DFT results

formula; space group; case; theory; remark; formation enthalpy [eV per atom]
Cs2ZnSn4; Pmmn; -; PBE; -; -0.21
K2PtC6Sb2; P-3m1; -; r2SCAN; -; -0.25
Ti3PtB4; P-6m2; -; PBE; -; -0.94
ThIr; Pnma; -; r2SCAN; -; -1.06
TaWS4; Cm; two-dimensional (2D) nanosheet, layer number N = 1; vdW-DF-cx; doubtful: it includes the strain energy of another functional's geometry; -1.03
TlAg3TiSe4; P-43m; -; r2SCAN+rVV10; -; -0.54
mercury indium selenide; C2/m; -; HSE06+D3; -; -0.54
PbLaSbTe4; P2/m; -; r2SCAN; -; -0.76